{"compound": "CdZnTe2 (cadmium zinc telluride)", "space_group": "I-42d", "method": "r2SCAN meta-GGA", "cell volume V [Å³]": 503.0, "number of formula units Z": 4}
{"compound": "Bi4Sb4Se11Te", "space_group": "Pm", "method": "PBE+D3(BJ)", "unit cell volume [Å³]": 553.0, "number of formula units Z": 1}
{"compound": "Sn2WMoSe8 (tin tungsten molybdenum selenide)", "space_group": "P3m1", "method": "rev-vdW-DF2", "unit cell volume [Å³]": 273.5, "number of atoms in the cell": 12}
{"compound": "L12 ScPd3", "space_group": "Pm-3m", "method": "PET-OMat-S (machine-learned potential)", "unit cell volume [Å³]": 64.33, "number of formula units Z": 1}
{"compound": "Ge3Si6Sn", "space_group": "I-4m2", "method": "PBE0", "conventional cell volume [Å³]": 442.2, "number of formula units Z": 2, "volume per atom [Å³]": 22.11}
{"compound": "GaSc2N3 (gallium scandium nitride)", "space_group": "P-3m1", "method": "MACE-MPA-0 (machine-learned potential)", "cell volume [Å³]": 65.15, "number of formula units Z": 1}
{"compound": "Ge2InSbTe5", "space_group": "P3m1", "method": "rev-vdW-DF2", "cell volume (Z = 1) [Å³]": 266.4}
{"compound": "CaCd3O4", "space_group": "Cmmm", "method": "HSE06 hybrid DFT", "unit cell volume [Å³]": 210.7, "number of formula units Z": 2}
{"compound": "TaW", "space_group": "P4/mmm", "method": "DFT (PBEsol)", "unit cell volume (Z = 1) [Å³]": 33.86, "volume per atom [Å³]": 16.93}
{"compound": "GePtSi", "space_group": "P42/mmc", "method": "r2SCAN meta-GGA", "cell volume (6 atoms) [Å³]": 102.4}
{"compound": "LiIn5O8 (lithium indium oxide)", "space_group": "F-43m", "method": "r2SCAN meta-GGA", "conventional cell volume (56 atoms) [Å³]": 737.5}
{"compound": "NiBiTe (nickel bismuth telluride)", "space_group": "P3m1", "method": "r2SCAN+rVV10", "unit cell volume [Å³]": 70.75, "number of formula units Z": 1}
{"compound": "Ti-V compound Ti5V", "space_group": "Amm2", "method": "r2SCAN meta-GGA", "volume of the conventional unit cell [Å³]": 204.4, "number of atoms in the cell": 12}
{"compound": "AgFe4MnSe8 (silver iron manganese selenide)", "space_group": "F-43m", "method": "r2SCAN meta-GGA", "remark": "not the ground state", "volume of the unit cell [Å³]": 1175, "number of atoms in the cell": 56, "volume per atom [Å³]": 20.99}
{"compound": "O6SrTeZr", "space_group": "P312", "method": "TPSS", "cell volume V [Å³]": 137.3, "number of atoms in the cell": 9}
{"compound": "HgZnSTe", "space_group": "P3m1", "method": "r2SCAN meta-GGA", "unit-cell volume [Å³]": 108.8, "number of formula units Z": 1}
{"compound": "CdZn3O4", "space_group": "Pmm2", "method": "PET-OMat-S+D3(BJ) (machine-learned potential)", "conventional cell volume (8 atoms) [Å³]": 104.9}
{"compound": "PtPbF6", "space_group": "R-3", "method": "DFT (PBEsol)", "volume of the conventional unit cell (hexagonal axes) [Å³]": 392.3, "number of formula units Z": 3}
{"compound": "Li3PS3Se", "space_group": "Cm", "method": "PBE+D3(BJ)", "cell volume (16 atoms) [Å³]": 309.5}
{"compound": "KNaAgSb", "space_group": "P21/m", "method": "r2SCAN+rVV10", "unit-cell volume (Z = 2) [Å³]": 235.4}
{"compound": "KBa2Nb3O9 (potassium barium niobium oxide)", "space_group": "P-3m1", "method": "r2SCAN meta-GGA", "cell volume V (15 atoms) [Å³]": 201.8}
{"compound": "weberite-type O7TaY3", "space_group": "C2221", "method": "DFT (PBEsol)", "cell volume (44 atoms) [Å³]": 576.6}
{"compound": "Li2BaGeO4", "space_group": "I-42m", "method": "r2SCAN meta-GGA", "unit cell volume (Z = 2) [Å³]": 207.8}
{"compound": "Zr-Ga compound ZrGa2", "space_group": "Cmcm", "method": "BEEF-vdW", "volume of the unit cell [Å³]": 225.0, "number of formula units Z": 4}